According to r2SCAN meta-GGA, La$_2$FeAgC [P4/mmm] has a field gradient Vzz (La) of -31.4 ×10²¹ V/m², a field gradient's asymmetry (La) of 0.06, a quadrupole coupling size (La) of 157 MHz, a highest NQR line (La) of 33.5 MHz, a field gradient Vzz (Fe) of -13.9 ×10²¹ V/m² and a field gradient's asymmetry (Fe) of 0.00.

At the r2SCAN+rVV10 with HSE06 band edges level, substitutional F on the Se site (F$_\text{Se}$) in Bi$_2$Se$_2$S [Pnma] (4c site at fractional coordinates (0.22, 0.25, 0.3), growth optimized for forming this defect) shows a formation energy with Fermi level in mid gap of 0.21 eV.

According to r2SCAN+rVV10, Cs$_7$Fe$_4$Te$_8$ [Cc] has a largest spin moment within a sphere of 3.30 μB, a mean spin splitting in the top 1 eV of filled states of 0.010 eV, a mean spin splitting in the bottom 1 eV of empty states of 0.007 eV and a best other order less best altermagnet of 0.2 meV per magnetic atom.

At the GGA-PBEsol level, HfSi$_2$GeO$_8$ [Cmm2] (1.5 GPa) shows a lowest optical phonon at the zone centre (negative if imaginary) of 42.41 cm⁻¹, a mean electronic relative permittivity of 4.220 and a long-wavelength refractive index (mean over directions) of 2.054.

At the r2SCAN meta-GGA level, Sr$_5$Au$_2$O$_8$ [I4/mmm] shows a shear modulus of 40.6 GPa, a Young's modulus of 108 GPa, a Poisson ratio of 0.32, a density of 7.07 g/cm³, a hydrostatic bulk modulus of 101 GPa and a universal anisotropy index of 2.7.

At the r2SCAN meta-GGA level, Nb$_3$AuC$_2$ [P6$_3$/mmc] shows a calculated band gap of 0.00 eV.

According to DFT-LDA, MnFe$_4$Al$_3$ [P4/mmm] (uniaxially strained by -1% along [001]) (remark: doubtful) has a density of states within about 0.2 eV of the Fermi level of 0.924 states/eV per atom, a spin polarisation near the Fermi level of 58.95 %, a largest spin moment on one atom of 1.464 μB, a magnetocrystalline anisotropy (positive for an easy axis) of 0.022 meV/atom, a magnetocrystalline anisotropy per volume (positive for an easy axis) of 0.328 MJ/m³ and an orbital moment of the most magnetic element of 0.019 μB.

According to PET-OMat-S (machine-learned potential), Ru$_2$RhAl$_3$ [Cmmm] has a lowest optical phonon at the zone centre (negative if imaginary) of 120.8 cm⁻¹.

At the r2SCAN meta-GGA level, Y$_2$MgCu$_3$Ge$_4$ [P$\bar{4}$m2] shows a unscreened plasma energy of free electrons of 4.25 eV, a least unscreened plasma energy over polarisations of 2.15 eV, a lowest plasmon of 15.26 eV, a sunlight absorbed by an opaque piece of 44 %, a daylight through a 10 nm film of 23 % and a width of hyperbolic range of 0.03 eV.

At the r2SCAN meta-GGA level, vanadium nitride [I4$_1$md] (T = 300 K) shows a lattice thermal conductivity (a) of 140 W/(m K), a lattice thermal conductivity (b) of 140 W/(m K) and a lattice thermal conductivity (c) of 100 W/(m K). In the lab, VN (Fm-3m) shows a thermal conductivity of 11.3 W/(m K) (293 K, zero porosity). In the lab, VN (cubic, Fm-3m) shows a thermal conductivity of 11.3 W/(m K).

At the r2SCAN meta-GGA level, Cu$_2$Au$_6$Ga [P4$_2$/mnm] shows a unscreened plasma energy of free electrons of 6.64 eV, a least unscreened plasma energy over polarisations of 6.21 eV, a plasmonic quality −ε1/ε2 at 633 nm of 2.2, a sunlight absorbed by an opaque piece of 23 %, a daylight through a 10 nm film of 45 % and a width of hyperbolic range of 0.00 eV.

According to r2SCAN meta-GGA, Mg$_2$Ag$_5$Zn$_5$ [C2/m] has a states at the Fermi level per eV per atom of its element (Ag 4d) of 0.029 and a states at the Fermi level per eV per atom of its element (Zn 3d) of 0.004.

According to r2SCAN+rVV10, Ba$_2$As$_2$Se$_5$ [P2$_1$] has a bulk modulus of 30 GPa.

At the r2SCAN+D3(BJ) level, NbVB (100) [I4/mmm] (8.2 Å thick) shows a surface energy of 3.91 J/m².

According to HSE06 hybrid DFT, Cd$_2$Mg$_6$S$_5$Te$_3$ [P3m1] (under biaxial strain of +1% in the (0001) plane, other dimensions fixed) has a mean electron effective mass of 0.27 electron masses.

At the r2SCAN meta-GGA level, LaPd2O4 [I41/a] shows a formation energy of -1.78 eV per atom.

At the r2SCAN meta-GGA level, Sc3Mg2Al [P4/mmm] shows a magnetisation of 0.050 T and a spin polarisation at Fermi level of -2 %.

According to HSE06 hybrid DFT, AlGe$_2$P [R3m] has a calculated band gap of 1.04 eV.

At the r2SCAN meta-GGA level, lithium scandium tetrafluoride [I4$_1$/a] shows a volume of 10.3 Å³ per atom.

At the r2SCAN meta-GGA level, palladseite (Pd$_{17}$Se$_{15}$) shows a mean on site force constant (Pd) of 122 N/m and a mean on site force constant (Se) of 153 N/m.

At the r2SCAN meta-GGA level, Ni25Si9 [P-3] shows a states at the Fermi level of 0.56 per eV per atom.

According to r2SCAN meta-GGA, LaFeZnAl$_2$ [P4/mmm] has a bulk modulus of 74 GPa.

According to r2SCAN meta-GGA, Pt$_6$InSn [P4/mmm] has a mean Bader basin volume (Pt) of 17.3 Å³, a mean Bader basin volume (In) of 12.8 Å³ and a mean Bader basin volume (Sn) of 13.4 Å³.

According to r2SCAN+rVV10, Ag$_2$SO$_4$(011) (Fddd) covered by SnO$_2$(100) (P4$_2$/mnm) has a work of separation of 0.952 J/m², a shortest distance across of 2.18 Å and an interface dipole of 1.76 eV.